DFT results

r2SCAN run on La2GaN2 (space group P21/m) finished: net magnetic moment = 0.00 μB per formula unit
r2SCAN+rVV10 run on CaCeCuSe3 (space group Cmcm, No. 63) finished: net magnetic moment = 0.00 μB per formula unit
PBE0 run on CdMnTe2 (space group R3m, No. 160) (remark: not the ground state) finished: net magnetic moment = 5.0 μB per formula unit
r2SCAN+rVV10 run on Ag2Cl8PuSr (space group P-1, No. 2) finished: net magnetic moment = 0.00 μB per formula unit
r2SCAN run on BeNi8Si4Y (space group I4/mcm, No. 140) finished: net magnetic moment = 0.00 μB per formula unit
r2SCAN run on LiN2V (space group R-3m, No. 166) finished: net magnetic moment = 0.00 μB per formula unit
LDA run on SnNiPF (space group P4/mmm) (remark: another spin order may be lower) finished: net magnetic moment = 0.73 μB per formula unit
r2SCAN+rVV10 run on As6Ca6Ni2Zn3 (space group P-62m, No. 189) finished: net magnetic moment = 0.00 μB per formula unit
r2SCAN run on GaTb3Te2 (space group Immm, No. 71) (remark: 4f moments left out) finished: net magnetic moment = 0.00 μB per formula unit
SCAN run on B8CrMn (space group P2/m, No. 10) finished: net magnetic moment = 0.79 μB per formula unit
r2SCAN+rVV10 run on Ge3Sb4 (space group Pm, No. 6) finished: net magnetic moment = 0.00 μB per formula unit
r2SCAN+rVV10 run on CsCuICl6 (space group P1) finished: net magnetic moment = 1.00 μB per formula unit
PBEsol+SOC run on B2CNdRh2 (space group I4/mmm, No. 139) (remark: another spin order may be lower) finished: net magnetic moment = 2.96 μB per formula unit
r2SCAN run on Na3VO4 (space group Pnma) finished: net magnetic moment = 0.00 μB per formula unit
LDA run on MoSe6V2 (space group P-6m2, No. 187) (remark: another spin order may be lower) finished: net magnetic moment = 1.41 μB per formula unit
r2SCAN run on Al3Cs4MgSi4 (space group P-42m, No. 111) finished: net magnetic moment = 0.00 μB per formula unit